vdW-DF-C09 run on Na2H6SnO6 (R-3) finished: cell volume V (hexagonal axes, 45 atoms) = 414.2 Å³
GFN1-xTB (tight binding) run on AlB3N4 (Pmm2) (remark: doubtful: it relaxed to a cell whose proportions differ from the given one's by over 8%) finished: volume of the unit cell (8 atoms) = 92.09 Å³
SevenNet-l3i5 (machine-learned potential) run on Mn4GaPb3 (R3) finished: unit cell volume (hexagonal axes, Z = 3) = 491.5 Å³, volume per atom = 20.48 Å³
GGA-PBEsol run on ruthenium diselenide (Pa-3) finished: cell volume (12 atoms) = 207.4 Å³, volume per atom = 17.28 Å³
r2SCAN+rVV10 run on C6H7N3O (C2/c) finished: cell volume = 1186 Å³, number of atoms in the cell = 136, volume per atom = 8.720 Å³
r²SCAN run on CuIrRu8Ni6 (C2/m) finished: cell volume V (Z = 2) = 399.4 Å³
r2SCAN+rVV10 run on Cs2CdI3Cl (Immm) finished: unit cell volume = 593.2 Å³, number of atoms in the cell = 14
SevenNet-0 (machine-learned potential) run on Sr2CoMoO6 (I4/m) finished: unit-cell volume = 256.7 Å³, number of formula units Z = 2
LDA run on Cu2Sb (P63/mmc) finished: volume of the conventional unit cell = 95.33 Å³, number of atoms in the cell = 6
GGA-PBEsol run on Cs3NaTe4 (Immm) finished: cell volume V (16 atoms) = 752.4 Å³
r²SCAN run on Hf3PtC (Cmcm) finished: cell volume (20 atoms) = 340.0 Å³, volume per atom = 17.00 Å³
PET-OMat-S+D3(BJ) (machine-learned potential) run on copper(III) fluoride (C2/m) finished: conventional cell volume = 200.8 Å³, number of atoms in the cell = 16
r2SCAN+rVV10 run on TeAsI (P3m1) finished: cell volume = 96.00 Å³, number of atoms in the cell = 3
r²SCAN run on Ni3RuSi2 (Pmc21) finished: volume of the unit cell (Z = 2) = 137.3 Å³
r²SCAN run on LaAu5 (F-43m) finished: unit cell volume (24 atoms) = 489.4 Å³, volume per atom = 20.39 Å³
r2SCAN+rVV10 run on Na2AsI5 (Cm) finished: unit cell volume = 623.4 Å³, number of formula units Z = 2
PET-OMAD-S (machine-learned potential) run on CaMg2AsSb (P3m1) finished: cell volume V = 126.3 Å³, number of formula units Z = 1
r²SCAN run on Na2VO3 (C2/m) finished: unit cell volume (24 atoms) = 257.0 Å³
GGA-PBEsol run on TiNbMoZn (P4mm) finished: cell volume V = 62.39 Å³, number of atoms in the cell = 4, volume per atom = 15.60 Å³
r2SCAN+D3(BJ) run on Hf2Sn3Te10 (C2/m) finished: cell volume V (30 atoms) = 968.0 Å³, volume per atom = 32.27 Å³
r²SCAN run on ScTiFe2Co4 (P4/mmm) finished: cell volume V = 102.8 Å³, number of formula units Z = 1
GGA-PBEsol run on RuIr (R-3m) finished: unit cell volume (hexagonal axes) = 82.09 Å³, number of atoms in the cell = 6
vdW-DF-C09 run on Ga2TeSe (R3m) finished: unit cell volume (hexagonal axes) = 331.4 Å³, number of formula units Z = 3
r²SCAN run on YRu4B4 (I41/acd) finished: unit cell volume = 831.6 Å³, number of formula units Z = 8